DFT results

Compound & Space group & System & Functional & Remark & Result \\
\hline
B20 RuGe(2 2 1) & - & - & DFT (r2SCAN) & may be polar & surface energy σ 1.90 J m-2 \\
V3Tc3MnRu & R-3m & - & DFT (r2SCAN) & - & ΔH$_{f}$ -0.34 eV per atom \\
Ra$_{2}$CeUO$_{6}$ & #225 & - & r²SCAN+U & - & absolute value of the spin moment μ$_{S}$ at the Ce site (SOC included) 0.93 μB; absolute value of the spin moment μ$_{S}$ at the U site (SOC included) 0.84 μB \\
AgHg$_{2}$InS$_{4}$ & #121 & - & r²SCAN+rVV10 & - & mean atomic volume 24.9 Å³ per atom \\
LiNpSb$_{2}$(0 0 1) & #129 & - & DFT (r2SCAN) & - & work function φ 2.28 eV \\
PbO2 & C2/m & electrons & r²SCAN + SOC & The undoped crystal's own electrons and holes change the coefficient by 10 μV/K or more up to 10¹⁸ per cm³ at 300 K, up to 10¹⁹ at 600 K and up to 10¹⁹ at 900 K, and the second set's often at heavier doping and lower temperature too. Those values hang on the gap, and on giving electrons and holes the same relaxation time. r2SCAN usually makes a gap too narrow. HSE06 gives these bands a gap of 0.77 eV & maximum power factor divided by relaxation time at room temperature 1.9 ×10¹⁰ W/(m K² s); maximum power factor divided by relaxation time at 600 K 4.7 ×10¹⁰ W/(m K² s); maximum power factor divided by relaxation time at 900 K 8.1 ×10¹⁰ W/(m K² s) \\
NaScSi$_{2}$O$_{6}$ & #15 & T = 300 K & DFT (r2SCAN) & - & 50% thermal conductivity accumulation frequency at 100 nm grain size 136 cm-1; 90% thermal conductivity accumulation frequency at 100 nm grain size 452 cm-1 \\
KSrCoBr5 & C2/c & - & hybrid DFT (HSE06) & - & theoretical smallest direct band-gap energy E$_{g}$,dir 4.34 eV \\
Nd$_{2}$Cu$_{2}$Cd & #65 & - & DFT (r2SCAN) & - & imaginary part of the dielectric constant due to interband transitions at 0.5 eV 81; imaginary part of the dielectric constant due to interband transitions at 0.75 eV 59; imaginary part of the dielectric constant due to interband transitions at 1 eV 34; imaginary part of the dielectric constant due to interband transitions at 1.25 eV 27; imaginary part of the dielectric constant due to interband transitions at 1.5 eV 21; imaginary part of the dielectric constant due to interband transitions at 2 eV 12 \\
C$_{13}$H$_{11}$N$_{3}$O$_{2}$Os & #2 & - & r²SCAN+rVV10 & - & theoretical energy gap 2.29 eV \\
ZrP$_{2}$O$_{6}$F$_{2}$ & #164 & holes in the valence band & r²SCAN + SOC & - & S (900 K, doping 1e+18 cm⁻³) 752 uV/K; S (900 K, doping 1e+19 cm⁻³) 554 uV/K; S (900 K, doping 1e+20 cm⁻³) 356 uV/K; S (900 K, doping 1e+21 cm⁻³) 160 uV/K \\
Co$_{3}$Ag & #187 & magnesium-on-silver substitution, site fraction 1/9 & r²SCAN+rVV10 & doubtful: it includes the strain energy of another functional's geometry & substitution energy -0.85 eV \\